DFT results

DFT-LDA run on Ni3TeO6 (R3) finished: cell volume V (hexagonal axes) = 294.9 Å³, number of atoms in the cell = 30
DFT (PBE) run on LaTiSi2 (Pmc2_1, No. 26) finished: cell volume V = 170.0 Å³, number of atoms in the cell = 8
DFT (PBE) run on YSiGeNbSe8 (I-4m2, No. 119) finished: cell volume V = 636.7 Å³, number of atoms in the cell = 24
PW91 run on SrCaHf2O6 (P4/mmm, No. 123) finished: cell volume V (10 atoms) = 140.3 Å³
r2SCAN+rVV10 run on RbMo2Br7 (C2, No. 5) finished: cell volume V (20 atoms) = 574.0 Å³
DFT-LDA run on Ag2CuIn (P4/mmm, No. 123) finished: cell volume V = 63.17 Å³, number of atoms in the cell = 4
HISS+SOC run on CaAu2Al (P6_3/mmc, No. 194) finished: cell volume V = 169.2 Å³, number of atoms in the cell = 8
DFT (PBEsol) run on In4Ga3P5As2 (R3m) finished: cell volume V (hexagonal axes) = 809.7 Å³, number of formula units Z = 3